Q: What does r²SCAN give for Cu15Si4-type Li15Ge4?
A: The intensity reflection coefficient at 450 nm is 40 %, the intensity reflection coefficient at 550 nm is 45 %, the intensity reflection coefficient at 633 nm is 39 % and the intensity reflection coefficient at 650 nm is 40 %.

Task: estimate the perturbation theory (r2SCAN) result for GaAlSb2 (R3m).
Answer: electronic contribution to the dielectric constant as entered in AMSET 12.7